Computed values

At the r2SCAN level, monoclinic Cs$_{5}$KH$_{4}$F$_{2}$ (space group C2/m) shows a volume of the unit cell of 690.6 Å³ and a number of formula units Z of 2.

According to r2SCAN+D4, orthorhombic GeAsSe (space group Pnna) has a unit-cell volume (24 atoms) of 622.8 Å³.

According to r2SCAN+rVV10, GeTe2 (space group I-42d) has a volume of the conventional unit cell (Z = 4) of 406.0 Å³ and a volume per atom of 33.83 Å³.

According to HISS, tetragonal HfZr$_{2}$Cu (space group P4/mmm) has a conventional cell volume of 81.58 Å³ and a number of formula units Z of 1.

At the r2SCAN level, monoclinic Mg$_{2}$Sn$_{2}$GeO$_{8}$ (space group C2) shows a cell volume of 305.1 Å³, a number of formula units Z of 2 and a volume per atom of 11.73 Å³.

At the r2SCAN level, MgS (space group P3m1) shows a conventional cell volume (Z = 5) of 187.8 Å³.

According to HSE03, cubic Y$_{3}$GaC (space group Pm$\bar{3}$m) has a unit cell volume (5 atoms) of 114.4 Å³.

According to PBEsol, ReNi8 (space group I4/mmm) has a conventional cell volume of 193.9 Å³ and a number of formula units Z of 2.

At the MACE-MPA-0 (machine-learned potential) level, monoclinic Ca$_{2}$InSbO$_{6}$ (space group C2/m) shows a cell volume V (Z = 2) of 262.5 Å³.

At the r2SCAN level, VPt (space group P4/mmm) shows a cell volume V of 27.99 Å³ and a number of formula units Z of 1.

At the r2SCAN level, In2GaScN4 (space group Amm2) shows a cell volume V of 228.1 Å³ and a number of formula units Z of 2.

According to r2SCAN, monoclinic Ca$_{9}$(O$_{2}$)(OH)$_{16}$ (space group C2/m) has a unit cell volume of 964.9 Å³ and a number of atoms in the cell of 86.

At the SevenNet-l3i5 (machine-learned potential) level, tetragonal Zr$_{2}$MoMg (space group P4/mmm) (remark: doubtful: it relaxed to a cell whose proportions differ from the given one's by over 8%) shows a unit-cell volume (Z = 1) of 83.17 Å³.

According to r2SCAN, rhombohedral SrMg$_{2}$Au$_{2}$Zn$_{2}$ (space group R$\bar{3}$m) has a unit cell volume (hexagonal axes, 21 atoms) of 453.4 Å³.

According to LDA, trigonal ordered Ta$_{0.5}$Nb$_{0.5}$N (space group P3m1) has a unit cell volume (4 atoms) of 50.58 Å³ and a volume per atom of 12.64 Å³.

At the PET-OMat-S (machine-learned potential) level, cubic Mg$_{2}$NiAu (space group Fm$\bar{3}$m) shows a conventional cell volume (16 atoms) of 255.4 Å³.